Simulation summary

When Zn3(AsO4)2 (zinc arsenate) [P2_1/c] is calculated with DFT (r2SCAN), the K/μ is 2.72, the P-wave velocity VP is 4.91 km s⁻¹, the shear wave velocity is 2.44 km s⁻¹, the Debye velocity is 2.74 km s⁻¹, the characteristic Debye temperature Θ is 344 K and the lower limit of lattice thermal conductivity is 0.97 W m⁻¹ K⁻¹.

When K2Pd3Se4 [Fddd] is calculated with r²SCAN+rVV10 and r²SCAN, the average energy of the polar longitudinal-optic modes is 14 meV.

We ran hybrid DFT (HSE06) on Sc3VO6 [R-3] and found that its cell volume per atom is 11.4 A^3/atom.

When 1T-SnSe2 [P-3m1] is calculated with r²SCAN+SOC (remark: The undoped crystal's own electrons and holes change the coefficient by 10 μV/K or more up to 10¹⁸ per cm³ at 600 K and up to 10¹⁹ at 900 K, and the second set's often at heavier doping and lower temperature too. Those values, of which some even have their sign reversed, hang on the gap, and on giving electrons and holes the same relaxation time. r2SCAN usually makes a gap too narrow. HSE06 gives these bands a gap of 1.21 eV), the Seebeck coefficient Sa of the undoped material at 600 K is -512 μV K⁻¹, the Seebeck coefficient Sa of the undoped material at 900 K is -369 μV K⁻¹, the intrinsic c-axis thermopower at 600 K is -88 μV K⁻¹ and the intrinsic c-axis thermopower at 900 K is -66 μV K⁻¹.

When Hf_Zr in ZrNb3C3 [R3m] (sublattice concentration 1/4) is calculated with HSE12s, the DOS within ~0.4 eV of EF is 0.459 states/eV per atom.

We ran r²SCAN+rVV10 on lanthanum oxyfluoride (001) deposited on zirconium nitride (100) (remark: this method missed its lab check) and found that its bulk static εzz of the film material (z along the film normal) is 10.7 and its ion-clamped dielectric constant of the film's bulk crystal perpendicular to the film plane is 3.15.

When C12H9Cl4NO [P-1] is calculated with r²SCAN+rVV10, the hole mass along the a-axis is 14 m0.

When V substituting for In in chalcopyrite CuInS2 [I-42d] (1 in 8) is calculated with r²SCAN+D3(BJ), the total spin magnetic moment of the cell is 2 μB and the maximum spin magnetic moment on a single atom is 1.811 μB.

We ran r²SCAN+U on natrochalcite-type NaCo2Mo2O10H3 and found that its EFG tensor eigenvalue Vzz for Na is 0.85 ×10²¹ V/m², its (Vxx − Vyy)/Vzz at the Na site is 0.53, its magnitude of the Na quadrupole coupling constant is 2.13 MHz, its position of the highest-frequency peak in the sodium NQR spectrum is 1.11 MHz, its EFG tensor eigenvalue Vzz for Co is 9.86 ×10²¹ V/m² and its (Vxx − Vyy)/Vzz at the Co site is 0.37.

When SrIrAl6 [P4/mmm] is calculated with DFT (r2SCAN), the plasma frequency is 5.11 eV, the r.m.s. Fermi speed is 7.74 ×10⁵ m/s, the ρλ is 15.1 ×10⁻¹⁶ Ω m², the min. plasma freq. is 3.98 eV, the maximum plasma frequency is 5.58 eV and the ρλ along the most favorable axis is 12.7 ×10⁻¹⁶ Ω m².

When FePO4 [Pbca] is calculated with r²SCAN+U, the net spin moment is 0.00 μ_B/atom.

We ran DFT (r2SCAN) on TiIr4Zn2Sn [P4/mmm] and found that its Im ε_inter at ħω = 0.5 eV is 74, its Im ε_inter at ħω = 0.75 eV is 22, its Im ε_inter at ħω = 1 eV is 15, its Im ε_inter at ħω = 1.25 eV is 15, its Im ε_inter at ħω = 1.5 eV is 16 and its Im ε_inter at ħω = 2 eV is 24.

We ran r²SCAN+rVV10 on Cs2SrCdI6 [R3] and found that its net spin moment is 0.00 μ_B/atom.

We ran hybrid DFT (HSE06) on Ca4MnNb3N8 [R-3m] and found that its calculated band-gap energy is 0.00 eV.

When CsZnSb [F-43m] is calculated with DFT (LDA), the E_form is 0.06 eV/atom.

We ran DFT (r2SCAN) on olivine-type Mg2SiS4 [Pnma] and found that its CBM effective mass is 0.47 m0.

We ran PET-OMat-S (machine-learned potential) on Ni15Sn4Sb [P4/mmm] and found that its E_form is -0.18 eV/atom.

We ran r²SCAN+U on NiInF6 [P-1] (at 300 K) and found that its phononic part of the thermal conductivity is 5.3 W m⁻¹ K⁻¹, its lattice thermal conductivity κl in the absence of isotopic disorder is 5.3 W m⁻¹ K⁻¹, its lattice thermal conductivity at a grain size of 100 nm is 3.9 W m⁻¹ K⁻¹, its thermal diffusivity due to phonons is 1.9 mm²/s, its CV/V is 2.78 MJ/(m³ K) and its heat-capacity-weighted anharmonic linewidth-to-frequency ratio in percent is 3.2.

When copper scandium oxide (11-20) deposited on AlGaAs2(001) [zincblende (100)] is calculated with r²SCAN+rVV10, the shortest nearest-neighbor distance across the interface is 1.94 Å.

We ran DFT (r2SCAN) on InTaO4 (indium tantalate) [Cmmm] and found that its frequency of the strongest IR mode is 260 cm⁻¹, its intensity of the strongest infrared line is 2197 km/mol, its sum of infrared (IR) band intensities is 7365 km/mol and its highest polar longitudinal optical phonon frequency is 813 cm⁻¹.

When Cs3PrN2 [P-42_1m] is calculated with DFT (r2SCAN) (remark: 4f moments left out; the magnetic order is undecided), the maximum on-site magnetic moment is 0.15 μB, the μ_0M_s is 0.01 T and the magnitude of the spin polarisation of the Fermi-level density of states is 20 %.

When Au4In3Sn3 [P3m1] is calculated with PET-OMat-S (machine-learned potential), the cell volume per atom is 24.7 A^3/atom.

We ran r²SCAN+U on BiMnSbO6 [P-31c] and found that its bulk modulus B0 is 155 GPa.

When jadeite (NaAlSi2O6) [C2/c] (evaluated at temperature T = 300 K) is calculated with DFT (r2SCAN), the κL along a is 7.4 W m⁻¹ K⁻¹, the LTC along the b-axis is 8.0 W m⁻¹ K⁻¹ and the phonon thermal conductivity parallel to c is 11 W m⁻¹ K⁻¹. As measured, it has a thermal conductivity of 5.611 W/(m K) (jadeite, 298 K).

When ScHfAg [Cmcm] is calculated with DFT (r2SCAN), the average interband ε₂ between 800 and 2500 nm is 35.

When Ruddlesden–Popper Cs2PbCl2I2 is calculated with DFT (LDA) (remark: doubtful: it includes the strain energy of another functional's geometry), the E_form is -1.64 eV/atom.

When Nb10Ge6S [P-31m] is calculated with DFT (r2SCAN), the EFG tensor eigenvalue Vzz for Ge is 8.37 ×10²¹ V/m², the (Vxx − Vyy)/Vzz at the Ge site is 0.58, the magnitude of the Ge quadrupole coupling constant is 39.7 MHz, the position of the highest-frequency peak in the germanium NQR spectrum is 6.43 MHz, the EFG tensor eigenvalue Vzz for S is -0.20 ×10²¹ V/m² and the (Vxx − Vyy)/Vzz at the S site is 0.00.

We ran EAM (force field) on Au3Pd2 [I4/mmm] and found that its lowest zone-centre optic mode frequency (negative when imaginary) is 53.94 cm⁻¹.

When Ca2V3O8 [P6_3] is calculated with r²SCAN+U and HSE06, the ε_inf is 4.26, the lattice contribution to the static dielectric constant is 35.1, the refractive index (RI) is 2.06, the double refraction is 0.365, the reflectivity below the band gap is 0.121 and the electronic polarisability is 20.1 Å³ per formula unit.

When Y2MoO6 [I41/acd] is calculated with r²SCAN shifted to the HSE06 gap, the refractive index for 589 nm light polarised normal to the c axis is 2.15 and the refractive index along the c axis at 589 nm is 2.24.

When Va_Cs in CsGaSe3 [P2_1/c] is calculated with r²SCAN+rVV10 with HSE06 band edges (remark: further charges may be stable), the spectral width of the emission at T = 300 K (e⁻ capture, initial q = 0) is 0.43 eV.

We ran HSE06+D3 on SiBr3 (hexabromodisilane) [R-3] and found that its lowest zone-centre optic mode frequency (negative when imaginary) is 20.34 cm⁻¹.